Computed values

1. monoclinic Al1 Ga1 O4 Sr1 (P21): r2SCAN net magnetic moment 0.00 μB/formula unit
2. trigonal Cl4 Mn3 Te1 (P3m1): r2SCAN+U+rVV10 (remark: the magnetic order is undecided) net magnetic moment 5.00 μB/formula unit
3. tetragonal K1 Li2 Ni1 O2 (I4/mmm): HSE06 (remark: another spin order may be lower) net magnetic moment 1.00 μB/formula unit
4. ZrTi4Co (P4/mmm): TM net magnetic moment 0.41 μB/formula unit
5. orthorhombic Cl1 Cr1 O1 (Pmmn): r2SCANh net magnetic moment 3.0 μB/formula unit
6. hexagonal Sc1 Ti1 Y1 (P63/mmc): r2SCAN net magnetic moment 0.00 μB/formula unit
7. rhombohedral Br6 Na2 Ti1 (R-3): r2SCAN+rVV10 net magnetic moment 0.00 μB/formula unit
8. cubic Ag3 In3 Mg1 (Ia-3d): r2SCAN net magnetic moment 0.00 μB/formula unit
9. KSc8Ta8C12Br8 (P-3m1): r2SCAN net magnetic moment 0.00 μB/formula unit
10. orthorhombic Cu2 Ge1 Mn1 S4 (Pmn21): r2SCAN net magnetic moment 0.00 μB/formula unit
11. tetragonal Cu1 O6 Ta2 (P42/mnm): PBEsol (remark: other calculations of this phase find no net moment) net magnetic moment 1.00 μB/formula unit
12. monoclinic Al4 Co1 Cu5 (C2/m): HSE06 (remark: another spin order may be lower) net magnetic moment 1.87 μB/formula unit